Simulation summary

1. AlB3P2As2 in P3m1: PET-OMat-S (machine-learned potential) arithmetic mean of the Voigt and Reuss shear moduli 75.69 GPa, modulus of elasticity (Hill average) 185.2 GPa, elastic stiffness constant C<sub>11</sub> 204.0 GPa, elastic stiffness constant C<sub>12</sub> 44.31 GPa, elastic stiffness constant C<sub>13</sub> 58.87 GPa, elastic stiffness constant C<sub>33</sub> 289.7 GPa
2. Cd8 S5 Te3 in P3m1, trigonal: PET-MAD-S 1.6 (machine-learned potential) arithmetic mean of the Voigt and Reuss shear moduli 15.16 GPa, modulus of elasticity (Hill average) 41.30 GPa, elastic stiffness constant C<sub>11</sub> 72.31 GPa, elastic stiffness constant C<sub>12</sub> 41.17 GPa, elastic stiffness constant C<sub>13</sub> 36.42 GPa, elastic stiffness constant C<sub>33</sub> 76.93 GPa
3. LaNiAl3 in I4mm: PET-OMat-S (machine-learned potential) arithmetic mean of the Voigt and Reuss shear moduli 43.99 GPa, modulus of elasticity (Hill average) 111.9 GPa, elastic stiffness constant C<sub>11</sub> 138.9 GPa, elastic stiffness constant C<sub>12</sub> 36.41 GPa, elastic stiffness constant C<sub>13</sub> 65.24 GPa, elastic stiffness constant C<sub>33</sub> 127.6 GPa
4. Se1 Sr6 Te5 in C2/m, monoclinic: PET-MAD-S 1.6+D3(BJ) (machine-learned potential) arithmetic mean of the Voigt and Reuss shear moduli 23.71 GPa, modulus of elasticity (Hill average) 58.80 GPa, Hill-averaged Poisson ratio 0.240, aggregate compressional wave velocity V<sub>P</sub> 3.787 km/s, transverse wave speed c<sub>T</sub> in a polycrystalline solid 2.215 km/s, Debye temperature from elastic wave velocities 222.3 K
5. Ga3 In1 P3 Sb1 in Pm, monoclinic: DFT-PBEsol arithmetic mean of the Voigt and Reuss shear moduli 37.40 GPa, modulus of elasticity (Hill average) 94.74 GPa, Hill-averaged Poisson ratio 0.267, Vickers hardness predicted by an empirical model 5.648 GPa, aggregate compressional wave velocity V<sub>P</sub> 4.962 km/s, transverse wave speed c<sub>T</sub> in a polycrystalline solid 2.800 km/s
6. SrPbF<sub>6</sub> (strontium hexafluoroplumbate) in R-3, rhombohedral: SG4 arithmetic mean of the Voigt and Reuss shear moduli 8.79 GPa, modulus of elasticity (Hill average) 18.62 GPa, elastic stiffness constant C<sub>11</sub> 18.08 GPa, elastic stiffness constant C<sub>12</sub> -5.92 GPa, elastic stiffness constant C<sub>13</sub> 6.47 GPa
7. Cl6 K1 Li1 Pb2 in R3, rhombohedral: SevenNet-l3i5 (machine-learned potential) arithmetic mean of the Voigt and Reuss shear moduli 5.96 GPa, modulus of elasticity (Hill average) 16.09 GPa, elastic stiffness constant C<sub>11</sub> 25.25 GPa, elastic stiffness constant C<sub>12</sub> 16.51 GPa, elastic stiffness constant C<sub>13</sub> 13.49 GPa, elastic stiffness constant C<sub>33</sub> 24.33 GPa
8. Ge1 Ni6 Si2 in P-62m, hexagonal: SevenNet-0 (machine-learned potential) arithmetic mean of the Voigt and Reuss shear moduli 42.91 GPa, modulus of elasticity (Hill average) 119.4 GPa, elastic stiffness constant C<sub>11</sub> 244.1 GPa, elastic stiffness constant C<sub>12</sub> 169.1 GPa, elastic stiffness constant C<sub>13</sub> 164.7 GPa, elastic stiffness constant C<sub>33</sub> 190.3 GPa
9. Ge4 Lu1 Mn2 Ru2 Sc1 in C222, orthorhombic: MACE-MPA-0 (machine-learned potential) arithmetic mean of the Voigt and Reuss shear moduli 45.51 GPa, modulus of elasticity (Hill average) 122.3 GPa, maximum zone-centre phonon frequency ω<sub>max</sub> of the modelled cell 300.6 cm⁻¹, Hill-averaged Poisson ratio 0.344, aggregate compressional wave velocity V<sub>P</sub> 4.847 km/s, transverse wave speed c<sub>T</sub> in a polycrystalline solid 2.365 km/s
10. Ba2 Mo1 O8 W1 in P2/c, monoclinic, 2 + 2 superlattice: PET-OMat-S (machine-learned potential) arithmetic mean of the Voigt and Reuss shear moduli 22.82 GPa, modulus of elasticity (Hill average) 60.06 GPa, Hill-averaged Poisson ratio 0.316, aggregate compressional wave velocity V<sub>P</sub> 3.972 km/s, transverse wave speed c<sub>T</sub> in a polycrystalline solid 2.060 km/s, Debye temperature from elastic wave velocities 264.1 K
11. Nb2 Si2 W1 in P4/mbm, tetragonal: MACE-MPA-0 (machine-learned potential) arithmetic mean of the Voigt and Reuss shear moduli 115.0 GPa, modulus of elasticity (Hill average) 297.7 GPa, elastic stiffness constant C<sub>11</sub> 404.3 GPa, elastic stiffness constant C<sub>12</sub> 189.0 GPa, elastic stiffness constant C<sub>13</sub> 181.4 GPa, elastic stiffness constant C<sub>33</sub> 288.5 GPa